Simulation summary

Formula	Space group	Method	Result
Au₂Cu₄MgZn	C222	OFR2	unit-cell volume 219.3 Å³; number of formula units Z 2; volume per atom 13.71 Å³
Nd₃Fe₂Ga₂	Pnma	DFT (PBE)	unit cell volume 618.0 Å³; number of atoms in the cell 28